DFT results

r2SCAN+rVV10 gives ZnSnSiO5 (P1) a net magnetic moment per formula unit of 0.00 μB.

r2SCAN+rVV10 gives KMnIn2Cl5 (P4/mmm) a net magnetic moment per formula unit of 0.00 μB.

HSE06 predicts that Cs₂TeO₃ (P321, trigonal) has a net magnetic moment per formula unit of 0.00 μB.

r2SCAN predicts that LiBaSb (P4/nmm) has a net magnetic moment per formula unit of 0.00 μB.

r2SCAN+rVV10 predicts that KInSn2S6 (Cmcm) has a net magnetic moment per formula unit of 0.00 μB.

r2SCAN+rVV10 gives CsIO3 (R3m) a net magnetic moment per formula unit of 0.00 μB.

r2SCAN gives Pb₃Co₂ (P3̄m1, trigonal) (remark: another spin order may be lower) a net magnetic moment per formula unit of 2.67 μB.

HSE06 gives Ni₃Cu₃Co₂ (Pm, monoclinic) (remark: doubtful: the cell isn't fully relaxed; another spin order may be lower) a net magnetic moment per formula unit of 6.96 μB.

r2SCAN+rVV10 gives TiTe5 (Cmcm) a net magnetic moment per formula unit of 0.00 μB.

r2SCAN predicts that Sn₂CuCo₃Zr₂ (P4̄m2, tetragonal) has a net magnetic moment per formula unit of 3.0 μB.

PBE gives MgPt8Ag (C2/m) a net magnetic moment per formula unit of 0.00 μB.

r2SCAN+rVV10 gives delafossite InAgO₂ a net magnetic moment per formula unit of 0.00 μB.